Formula & Space group & System & Theory & Remark & Result & expt. \\
\hline
Ba$_2$Ru$_7$O$_{18}$ & P$\bar{1}$, triclinic & interstitial Cl (Cl$_{\mathrm{i}}$) & r²SCAN & - & interstitial chlorine binding energy -3.43 eV; lattice volume expansion due to a single chlorine interstitial 19.6 Å3; change in the cell's net magnetic moment due to a single chlorine interstitial 0.98 μ_B & - \\
gallium(III) nitride (GaN) & - & pair made of an Al-on-Ga substitution and a Fe-on-Ga substitution (AlGa–FeGa) & HSE06 & - & total magnetization for charge state q = 0 5 μ_B; total magnetization for charge state q = -1 4 μ_B & - \\
NiAs-type chromium(II) telluride & P6$_3$/mmc, hexagonal & - & r²SCAN & - & G 20.3 GPa; Young's modulus 55.2 GPa; Poisson's ratio 0.36; D$_{calc}$ 6.28 g/cm3; hydrostatic bulk modulus 65.4 GPa; A^U 0.19 & bulk modulus 45.2 GPa \\
chalcopyrite AgInS2 & I-42d & - & r²SCAN's bands fitted to HSE06's (with spin-orbit coupling) & - & HSE06 band gap of the underlying bands, including spin–orbit coupling 1.48 eV & - \\
ZnSnSi$_2$O$_6$ & C2/c, monoclinic & - & r²SCAN & - & 3d-projected electron count per Zn site in the occupied bands 9.9; occupied Zn 3d band center relative to the valence band maximum -5.48 eV; 5s-projected electron count per Sn site in the occupied bands 1.6; occupied Sn 5s band center relative to the valence band maximum -3.65 eV; 5p-projected electron count per Sn site in the occupied bands 1.1; occupied Sn 5p band center relative to the valence band maximum -3.60 eV & - \\
TiNi$_2$ & Fd$\bar{3}$m, cubic & ε_[001] = -0.8%, uniaxial & GGA-PBEsol & - & lowest ω$_{opt}$(Γ) (< 0 if imaginary) -40.23 cm⁻¹ & - \\
D022 NbPd$_3$ & - & biaxial ε$_∥$ = -0.5%, (110) plane & r²SCAN & - & DOS within ~0.2 eV of E$_F$ 0.450 states/eV per atom; ⟨v$_F$⟩ 4.762 10⁵ m/s; E(ε) − E(0) 0.919 meV atom⁻¹; average in-plane normal stress (+ tensile, − compressive) -1.954 GPa & - \\
FeVO4·H2O & P-1 & (010) surface, ending in H (out of OH) over O, H, O (out of OH) and Fe & r²SCAN+U & - & out-of-plane displacement of outer hydrogen atoms (positive away from the slab centre) -0.48 Å & - \\
lead(II) formate (C$_2$H$_2$O$_4$Pb) & P2$_1$2$_1$2$_1$, orthorhombic & - & r²SCAN+rVV10 and r²SCAN & - & position of the strongest Raman peak 2958 cm⁻¹; percent area of the most intense Raman band 8; absolute Raman scattering efficiency of the strongest line 65 ×10⁻⁹ per cm per sr; Raman efficiency summed over all modes 800 ×10⁻⁹ per cm per sr; average electronic permittivity ε$_{el}$ 3.37 & - \\
UI4Br & P-1 & - & r²SCAN+rVV10 & - & EFG tensor eigenvalue V$_{zz}$ for Br 6.15 ×10²¹ V/m²; EFG asymmetry parameter η at the Br site 0.82; unsigned quadrupole coupling constant (QCC) of Br 45.9 MHz; highest zero-field quadrupole resonance frequency of the Br nuclei 25.4 MHz & - \\
MgPt$_5$ & Cmmm, orthorhombic & interstitial Ag (Ag$_{\mathrm{i}}$) & r²SCAN & with one Pt atom pushed out of its site, with the framework broken & interstitial silver binding energy -5.18 eV & - \\
RbNaLi$_2$Te$_2$ & P4mm, tetragonal & - & r²SCAN+D3(BJ) & - & volume 29.3 Å³ per atom & - \\